DFT results

[r2SCAN shifted to the HSE06 gap] VIrSn [#216]: direct absorption coefficient at 589 nm = 87 per μm, ideal solar conversion efficiency of a 0.5 micron thick PV cell without phonon-assisted absorption = 20.0 %
[r2SCAN shifted to the HSE06 gap+SOC] magnesium polonide [#216]: direct absorption coefficient at 589 nm = 5.0 per μm, ideal solar conversion efficiency of a 0.5 micron thick PV cell without phonon-assisted absorption = 30.2 %